First-principles data

[r2SCAN+rVV10] ε-TaN-structured TaN(11−20) covered by NiAl(110): separation work = 1.98 J/m^2, W_adh (upper limit 2 × metal surface energy) = 1.98 J/m^2, θc = 90.4 °, interface spacing = 1.74 Å
[r2SCAN shifted to the HSE06 gap] Cu2MgSe2 (Pnnm, orthorhombic): theoretical absorption onset energy minus bandgap = 0.06 eV, photon energy hν at the 10 per micron onset of direct absorption = 2.89 eV, direct absorption coefficient at 589 nm = 5.7 per μm, photovoltaic efficiency limit of a 0.5 μm film from direct optical transitions = 31.0 %
[r2SCAN meta-GGA] Sc2Co5B4 (Fmmm): Sc 3d contribution to N(EF) in states per eV per Sc atom = 0.63, Co 3d contribution to N(EF) in states per eV per Co atom = 0.39, B 2p contribution to N(EF) in states per eV per B atom = 0.14
[r2SCAN meta-GGA] V5In (Cmmm, orthorhombic): smallest vanadium–vanadium separation d_min = 2.50 Å, closest V–In contact distance = 2.73 Å
[r2SCAN meta-GGA] Pr2Te4O11 (C2/c), at 300 K: κL,a = 2.5 W m-1 K-1, κL along b = 1.9 W m-1 K-1, phonon thermal conductivity parallel to c = 1.9 W m-1 K-1
[r2SCAN+U+rVV10] RbKFe2Br8 (P-1): density-of-states mass of conduction electrons = 10 m₀, effective density of states for electrons at T = 300 K = 8.4e+20 cm⁻³, energy offset of the next same-spin conduction band = 0.00 eV, valence-band hole effective mass = 4.6 m₀, mh* (DOS) = 5.4 m₀, effective DOS Nv (T = 300 K) = 3.2e+20 cm⁻³
[r2SCAN+rVV10] Tl2TeI6 (P21/c): √⟨u_a²⟩ of Tl at 298 K = 0.246 Å, root-mean-square displacement of thallium atoms along b at 298 K = 0.216 Å, root-mean-square displacement of thallium along the c axis at 298 K = 0.233 Å, √⟨u_a²⟩ of Te at 298 K = 0.161 Å, root-mean-square displacement of tellurium atoms along b at 298 K = 0.158 Å, root-mean-square displacement of tellurium along the c axis at 298 K = 0.152 Å
[r2SCAN+rVV10] Hg3(BO3)2 (R-3c, rhombohedral): E_above_hull = 0.0 meV atom⁻¹, cohesive energy = 4.35 eV/atom, density = 8.19 g/cc, spin-orbit-corrected formation energy per atom = -1.446 eV/atom
[r2SCAN + SOC] Y3ScS6 (P21/m): undoped Seebeck coefficient at 900 K in the density-of-states scattering model = -46 uV/K
[r2SCAN meta-GGA] Ca6O5F (C2/m, monoclinic): modulus of rigidity = 72.5 GPa, Young's modulus = 176 GPa, Poisson's ratio = 0.22, density = 3.39 g/cc, B = 104 GPa, elastic anisotropy index Aᵁ = 0.06
[r2SCAN meta-GGA] MnPd5Ga (P4/mmm, tetragonal): average Bader charge of Mn = 0.98 e, average Bader charge of Pd = -0.33 e, average Bader charge of Ga = 0.67 e
[HSE06 hybrid DFT] NbRh2Al (P4/mmm, tetragonal) (remark: without LO-TO splitting): highest optical phonon frequency at Γ = 348 cm-1